First-principles data

DFT-HSE06 predicts that Ca2V(PO4)(P2O7) (P2_1/c, monoclinic) has an optical dielectric constant of 2.91, a n of 1.70, an optical anisotropy Δn of 0.037, a R (below Eg) of 0.068 and an electronic part of the polarisability (αel) of 18.6 Å³ per formula unit. r2SCAN+rVV10 gives AuVTe4 (P2_1/c, monoclinic) a ΔEf of -0.26 eV atom⁻¹. DFT-r2SCAN predicts that YAgAu2 (Pmmn, orthorhombic) has a D(EF) of 0.40 per eV per atom. r2SCAN with HSE06 band edges predicts that a zinc-site vacancy (V_Zn) in BaZn(BO3)F (P-6, hexagonal) (at the chemical potential limit most favorable to the defect) has a formation energy with the Fermi level at midgap of 1.77 eV. r2SCAN+D3(BJ) gives CH7N7O4 (Pc, monoclinic) (-3% equibiaxial strain in (001)) a calculated electronic band gap of 2.35 eV. DFT-r2SCAN predicts that Ni5O4(AsO4)2 (C2/m, monoclinic) has a nearest-neighbour As–O distance of 1.69 Å and a nearest-neighbour Ni–O distance of 1.84 Å. DFT-r2SCAN predicts that LaZn2Sn2 (I4/mmm, tetragonal) has a closest Zn–Zn contact distance of 2.37 Å, a nearest-neighbour Zn–Sn distance of 2.78 Å and a nearest-neighbour La–Zn distance of 3.52 Å. DFT-r2SCAN predicts that TaCoP2 (Pnma) has a Vzz(Ta) of -6.25 ×10²¹ V/m², a Ta quadrupolar asymmetry parameter ηQ of 0.60, an absolute value of the nuclear quadrupole coupling constant of tantalum of 479 MHz, a highest Ta NQR frequency of 98.8 MHz, a Vzz(Co) of -1.69 ×10²¹ V/m² and a Co quadrupolar asymmetry parameter ηQ of 0.16. DFT-r2SCAN gives Ca2TaN3 (Cmc2_1, orthorhombic) a ΔEf of -1.48 eV atom⁻¹. DFT-r2SCAN predicts that La6AgIn (I4/mmm, tetragonal) has a plasma frequency of 2.87 eV, a Fermi-surface rms average of vF of 3.18 ×10⁵ m/s, a resistivity–mean free path product (ρλ) of 20.3 ×10⁻¹⁶ Ω m², a lowest free-carrier plasma energy of 2.74 eV, a ħω_p (max) of 2.93 eV and a ρλ product along the best axis of 18.6 ×10⁻¹⁶ Ω m². r2SCAN+rVV10 gives C8H7N9O8 (P-1, triclinic) a mean atomic volume of 10.1 Å³/atom. r2SCAN+U gives NiPtO4 (Cmmm, orthorhombic) (600 K) a cubic anharmonic force as a percentage of the harmonic force at classical thermal displacements of 19, a percentage of the inverse lifetime of heat-carrying phonons due to four-phonon collisions of 16 and a percentage of κ_lat carried by phonon coherences of 1. DFT-r2SCAN predicts that MgSn4Se5 (R-3m, rhombohedral) (-0.5% equibiaxial strain in (0001)) has a lowest zone-center optical phonon frequency (negative if imaginary) of 18.33 1/cm. DFT-HSE06 gives RbCa2Ta3O10 (P4/mmm) a calculated minimum vertical gap between the valence and conduction bands of 4.10 eV, a calculated Eg^SOC of 3.67 eV and a calculated direct band gap with SOC of 4.03 eV. r2SCAN+rVV10, from the Fermi surface predicts that HfTa2Te6 (C2/m, monoclinic) has a ⟨ħω_p⟩ of 2.85 eV. r2SCAN + spin-orbit coupling gives free holes in Sc2GeSe4 (Fd-3m, cubic) (remark: The undoped crystal's own electrons and holes change the coefficient by 10 μV/K or more up to 10¹⁸ per cm³ at 600 K and up to 10¹⁹ at 900 K, and the second set's often at heavier doping and lower temperature too. Those values hang on the gap, and on giving electrons and holes the same relaxation time. r2SCAN usually makes a gap too narrow. HSE06 gives these bands a gap of 1.19 eV) a maximum power factor divided by relaxation time at 300 K of 33 ×10¹⁰ W/(m K² s), a maximum power factor divided by relaxation time at 600 K of 66 ×10¹⁰ W/(m K² s) and a maximum power factor divided by relaxation time at 900 K of 88 ×10¹⁰ W/(m K² s). DFT-r2SCAN predicts that a random alloy of Ti5Ge2.25Si0.75 (P63/mcm) has an average first-neighbour Ti–Ge interatomic distance of 2.68 Å, an average first-neighbour Ti–Si interatomic distance of 2.65 Å, an average Ge–Ge nearest-neighbor distance of 3.08 Å, an average first-neighbour Ge–Si interatomic distance of 3.07 Å and an average Si–Si nearest-neighbor distance of 3.03 Å. r2SCAN+rVV10 predicts that BiScSe2 (R-3m, rhombohedral) has a real relative permittivity (n² − k²) at 633 nm of 8.1 and an imaginary relative permittivity (2nk) at 633 nm of 11. DFT-r2SCAN gives the (210) surface of Ga2SiO4 (Pna2_1, orthorhombic) a specific surface energy of 0.61 J/m2. r2SCAN with HSE06 band edges gives Li on Zn's site in chalcopyrite ZnGeAs2 (I-42d) a (-/0) CTL above the VBM of 0.01 eV and a (-/0) CTL below the CBM of 1.02 eV. G0W0 with spin-orbit coupling gives Ga2Si2O7 (C2/c) a calculated electronic band gap of 7.30 eV. DFT-r2SCAN predicts that Nb5Ga13 (Cmmm, orthorhombic) has a ρλ along the worst axis of 46.4 ×10⁻¹⁶ Ω m². DFT-r2SCAN gives YPt2Si (Cmcm) a Vzz(Y) of -3.21 ×10²¹ V/m² and an Y quadrupolar asymmetry parameter ηQ of 0.22. DFT-r2SCAN predicts that Y4IrAg (F-43m) has an interstitial electron count per f.u. of 0.20.